| Crystal | Symmetry | Functional | Density [g/cm^3] | Formation energy with respect to competing phases [meV per atom] | Atomisation energy per atom [eV/atom] |
|---|---|---|---|---|---|
| orthorhombic Al3 Bi1 Te3 | C222_1 | r²SCAN+rVV10 | 5.01 | 18 | 3.40 |